DFT results

We ran MACE-MPA-0 (machine-learned potential) on hexagonal Ti3Co3Si2Ge (space group P-6) and found that its cell volume V (Z = 1) is 119.1 Å³. We ran PET-OMat-S+D3(BJ) (machine-learned potential) on trigonal Al3As2Sb (space group P3m1) and found that its cell volume V (6 atoms) is 148.8 Å³. We ran MACE-MPA-0 (machine-learned potential) on orthorhombic Ta6NbC7 (space group Immm) and found that its cell volume V (28 atoms) is 314.0 Å³. We ran r²SCAN on Li3SiS (space group R-3m) and found that its cell volume V (hexagonal axes, Z = 6) is 481.2 Å³. When orthorhombic Zr6CuAu2 (space group Fmmm) is calculated with GGA-PBEsol, the cell volume V (36 atoms) is 718.9 Å³. We ran r2SCAN+rVV10 on monoclinic Ag2ZnSiTeSe3 (space group Cm) and found that its cell volume V is 400.5 Å³, its number of formula units Z is 2 and its volume per atom is 25.03 Å³. We ran r²SCAN on rhombohedral Li6SnGeSb6Te14 (space group R3) and found that its cell volume V (hexagonal axes) is 2460 Å³, its number of formula units Z is 3 and its volume per atom is 29.29 Å³. When monoclinic CoVO2(OH)2 (space group P21) is calculated with r2SCAN+rVV10, the cell volume V is 128.8 Å³ and the number of atoms in the cell is 16. We ran rVV10 on monoclinic CoTeBr (space group C2/m) and found that its cell volume V is 284.7 Å³ and its number of formula units Z is 4. We ran r2SCAN+D4 on Zr5Te2 (space group I4/mmm) and found that its cell volume V (14 atoms) is 351.7 Å³. We ran GGA-PBE on κ-Fe3AlC and found that its cell volume V (Z = 1) is 53.33 Å³ and its volume per atom is 10.67 Å³. We ran GGA-PBEsol on HfAgZn (space group P4/nmm) and found that its cell volume V is 103.7 Å³ and its number of formula units Z is 2. When trigonal nickel disulfide (NiS2) (space group P-3m1) is calculated with BEEF-vdW, the cell volume V (Z = 1) is 50.03 Å³ and the volume per atom is 16.68 Å³. When trigonal YAl2Si2 (space group P-3m1) is calculated with GGA-PBEsol, the cell volume V (5 atoms) is 98.09 Å³. When Cu2ZnGeTe4 (space group I-42m) is calculated with PET-OMat-S (machine-learned potential), the cell volume V is 448.2 Å³ and the number of atoms in the cell is 16. We ran PBE+D3(BJ) on Al5PAsSb3 (space group R3m) and found that its cell volume V (hexagonal axes) is 780.1 Å³ and its number of atoms in the cell is 30. We ran r2SCAN+U on triclinic Ag7V18O48 (space group P1) and found that its cell volume V (73 atoms) is 916.9 Å³. When monoclinic W2MoGeSi5 (space group Cm) is calculated with PET-OMat-S (machine-learned potential), the cell volume V (18 atoms) is 250.6 Å³. We ran GGA-PBEsol on orthorhombic Pd5Hg (space group Cmmm) and found that its cell volume V is 183.5 Å³, its number of formula units Z is 2 and its volume per atom is 15.29 Å³. When hexagonal Ra7Ba25O32 (space group P-6m2) is calculated with r²SCAN, the cell volume V is 1345 Å³ and the number of atoms in the cell is 64. We ran r²SCAN on KNaCl2 (space group R-3m) and found that its cell volume V (hexagonal axes) is 632.6 Å³ and its number of formula units Z is 6. We ran GGA-PBEsol on monoclinic SrGa2As2 (space group P21/c) and found that its cell volume V is 471.7 Å³, its number of atoms in the cell is 20 and its volume per atom is 23.58 Å³. We ran GGA-PBEsol on orthorhombic RuNi5 (space group Amm2) and found that its cell volume V is 131.8 Å³ and its number of atoms in the cell is 12. When monoclinic Sr2As2O2S3 (space group C2/m) is calculated with r²SCAN, the cell volume V is 367.2 Å³ and the number of formula units Z is 2. When trigonal barium cadmium tantalate (Ba3CdTa2O9) (space group P-3m1) is calculated with r²SCAN, the cell volume V is 218.2 Å³, the number of atoms in the cell is 15 and the volume per atom is 14.55 Å³. When MnCuS2 (space group R-3m) is calculated with PET-OMat-S (machine-learned potential), the cell volume V (hexagonal axes, Z = 3) is 203.6 Å³. When hexagonal TiSiC2 (space group P63mc) is calculated with LDA, the cell volume V is 90.76 Å³, the number of formula units Z is 2 and the volume per atom is 11.35 Å³. We ran LDA on hexagonal SbB3N4 (space group P-6m2) and found that its cell volume V (Z = 1) is 85.03 Å³. We ran MACE-MPA-0 (machine-learned potential) on tetragonal Fe2Co2PtNi3 (space group P4mm) and found that its cell volume V (Z = 1) is 95.29 Å³. We ran AM05 on tetragonal ordered MgSi0.5Ge0.5As2 (space group I-4) and found that its cell volume V (16 atoms) is 394.3 Å³. We ran PBE+D3(BJ) on tetragonal NaGa4 (space group I4/mmm) and found that its cell volume V (Z = 2) is 196.7 Å³ and its volume per atom is 19.67 Å³. When orthorhombic Ga3P2As (space group C222) is calculated with r²SCAN, the cell volume V is 505.0 Å³ and the number of formula units Z is 4.